DFT results

Ag$_{2}$CdSiSe$_{2}$S$_{2}$ (C2), conduction electrons / r2SCAN + spin-orbit coupling / maximum S²σ/τ at room temperature: 1.7 ×10¹⁰ W/(m K² s) / maximum S²σ/τ at 600 K: 4.6 ×10¹⁰ W/(m K² s) / maximum S²σ/τ at 900 K: 8.2 ×10¹⁰ W/(m K² s)